Crystal, Symmetry, Case, expt., Theory, Remark, Result
ZrAs2O7, "C2/c, #15", T = 600 K, -, r²SCAN, -, cubic force at classical thermal amplitudes (% of harmonic) 21; four-phonon share of heat-carrying phonon scattering in per cent 25; percentage contribution of tunneling to thermal conductivity 24
Hf5Ge3B, "P6_3/mcm, #193", (0001) surface plane, -, r²SCAN, -, work function 3.4 eV
SmBS3, "Pna2_1, #33", -, -, r²SCAN, -, ⟨V_Bader⟩(Sm) 17.4 Å³; ⟨V_Bader⟩(B) 4.0 Å³; ⟨V_Bader⟩(S) 26.0 Å³
MgCoSiO4, Pnma, at 300 K, -, r2SCAN+U, -, Λ_median of heat-carrying phonons 36 nm; median v_g (heat carriers) 4.1 km/s; median phonon scattering time for heat-carrying modes 8.2 ps
ZnCa3ON2, "P4/mmm, #123", -, -, r2SCAN + spin-orbit coupling, "The undoped crystal's own electrons and holes change the coefficient by 10 μV/K or more up to 10¹⁹ per cm³ at 900 K, and the second set's often at heavier doping and lower temperature too. Those values hang on the gap, and on giving electrons and holes the same relaxation time. r2SCAN usually makes a gap too narrow. HSE06 gives these bands a gap of 1.47 eV", "thermoelectric power of the undoped crystal parallel to the a axis at 600 K 26 uV/K; thermoelectric power of the undoped crystal parallel to the a axis at 900 K 10 uV/K; c-axis Seebeck coefficient α_c (undoped, T = 600 K) -55 uV/K; c-axis Seebeck coefficient α_c (undoped, T = 900 K) -76 uV/K"
CeNa3Sb3Se8, "R-3m, #166", -, -, r2SCAN+rVV10, -, ⟨V_Bader⟩(Na) 9.7 Å³; ⟨V_Bader⟩(Ce) 19.4 Å³; ⟨V_Bader⟩(Sb) 21.9 Å³; ⟨V_Bader⟩(Se) 36.4 Å³
Th2BeSi3, Fmmm, -, -, r²SCAN, -, B_0 118 GPa
Ga(010) on C(111) (diamond structure), -, -, -, r2SCAN+rVV10 with HSE06 band edges, -, electron Schottky barrier 3.77 eV
Ga2SeSTe, "Cc, #9", -, -, HISS, without LO-TO splitting, top zone-centre optical mode 373 cm-1
Cd2Hg3S5, "R-3m, #166", -, -, HSE, -, calculated E_gap 0.0 eV
Sr2CdUO6, P21/c, -, -, r²SCAN, -, formation energy -3.0 eV/atom
CsAcH2F6, "C2/c, #15", -, -, r²SCAN, -, E(VB) − E(VB−1) 0.00 eV
LaMgSi2, "I4_1/amd, #141", "(110) surface plane, 4.5 Å thick film", -, vdW-DF, -, D(E) averaged from about 0.2 eV below to about 0.2 eV above E_F 0.515 states/eV per atom
NiV2O6, C2/c, -, -, r2SCAN+U, -, rigidity modulus 36.0 GPa; elastic modulus (E) 92.5 GPa; Poisson coefficient 0.28; ρ_calc 3.61 g/cm3; inverse volume compressibility 70.3 GPa; A^U 0.32
PuBaBr6, "R-3, #148", -, -, r2SCAN+U, -, formation energy -1.9 eV/atom
TbNiZn, P-62m, -, -, r²SCAN, -, B_0 95 GPa
Ca3CoSe4O12, "I4_1/a, #88", -, -, r2SCAN+U, -, elastic modulus c11 66.0 GPa; elastic modulus c12 44.1 GPa; elastic modulus c13 39.1 GPa; elastic modulus c33 88.3 GPa; elastic modulus c44 10.5 GPa; elastic modulus c66 27.3 GPa
Al3Pt4W, "P4/mmm, #123", -, -, GGA-PBEsol, doubtful: two programs disagree under PBEsol, C12 135.8 GPa
PdLa3N, "Pnma, #62", -, -, r²SCAN, -, interband ε_2 at 0.5 eV 59; interband ε_2 at 0.75 eV 36; interband ε_2 at 1 eV 31; interband ε_2 at 1.25 eV 22; interband ε_2 at 1.5 eV 15; interband ε_2 at 2 eV 11
Fe2YGdO6, "Pmc2_1, #26", -, -, HSE, -, calculated E_gap 3.6 eV
1T-PtS2, P-3m1, -, "formation enthalpy -108.8 kJ/mol, or -0.3759 eV/atom", r²SCAN, -, formation energy -0.5 eV/atom
FeAsP, P21/c, -, -, r2SCAN shifted to the HSE06 gap, -, calculated optical absorption onset relative to E_g 0.46 eV; direct absorption onset at α = 10 μm⁻¹ 2.15 eV; 589 nm absorption coefficient due to k-conserving transitions 6.8 per μm; ideal solar cell efficiency for a 0.5 μm thick absorber with direct absorption only 17.8 %
Li4BaTe3, R-3m, -, -, r2SCAN+rVV10, -, formation energy -1.4 eV/atom
Nd2CeCs3S6, "C2/m, #12", -, -, HSE, 4f levels left out, calculated smallest direct gap 2.76 eV
Sn2Rh3Sc2, "R3m, #160", -, -, r²SCAN, -, Sc–Rh nearest-neighbor distance 2.69 angstrom; Rh–Sn nearest-neighbor distance 2.70 angstrom
amorphous Hf75Ta20La5 oxide, -, -, -, r2SCAN+rVV10, a learned potential made the glass, isochoric specific heat capacity from harmonic phonons at 100 K 0.118 J/(g K); isochoric specific heat capacity from harmonic phonons at 150 K 0.174 J/(g K); isochoric specific heat capacity from harmonic phonons at 200 K 0.218 J/(g K); isochoric specific heat capacity from harmonic phonons at 250 K 0.251 J/(g K); isochoric specific heat capacity from harmonic phonons at 300 K 0.276 J/(g K); isochoric specific heat capacity from harmonic phonons at 400 K 0.307 J/(g K)
GaRuLa, "Pnma, #62", -, -, r²SCAN, -, 5d-projected local density of states at the Fermi level per eV per lanthanum atom 0.45; 4f-projected local density of states at the Fermi level per eV per lanthanum atom 0.075; 4d-projected local density of states at the Fermi level per eV per ruthenium atom 0.61; 4s-projected local density of states at the Fermi level per eV per gallium atom 0.056; 4p-projected local density of states at the Fermi level per eV per gallium atom 0.32
SnBa2Te3, "C2/c, #15", -, -, r2SCAN+rVV10, -, elastic modulus c46 -1.8 GPa
Rb3SrB2O6, "P-3m1, #164", -, -, r²SCAN, -, B quadrupolar coupling magnitude 2.62 MHz; highest ν_NQR(B) 1.31 MHz; main component V_zz of the EFG tensor at O 2.41 ×10²¹ V/m²; O quadrupolar asymmetry parameter η_Q 0.41; O quadrupolar coupling magnitude 1.49 MHz; highest ν_NQR(O) 0.434 MHz
Nb2Cu3Al, P63/mmc, -, -, r²SCAN, -, elastic modulus c11 272 GPa; elastic modulus c12 136 GPa; elastic modulus c13 115 GPa; elastic modulus c33 298 GPa; elastic modulus c44 88.0 GPa
In2SiSeS2, "P-1, #2", -, -, r2SCAN+rVV10, -, Bader partial charge averaged over In sites 0.65 e; Bader partial charge averaged over Si sites 2.55 e; Bader partial charge averaged over Se sites -1.15 e; Bader partial charge averaged over S sites -1.35 e
AuSr, "Cmcm, #63", -, -, r²SCAN, -, main component V_zz of the EFG tensor at Sr 1.33 ×10²¹ V/m²; Sr quadrupolar asymmetry parameter η_Q 0.91; Sr quadrupolar coupling magnitude 9.78 MHz; highest ν_NQR(Sr) 1.51 MHz